Simulation summary

compound  space group  functional  shear modulus [GPa]  Young's modulus [GPa]
monoclinic Co₃Fe₈H₂O₁₆  Cm, no. 8  r2SCAN+U  58  154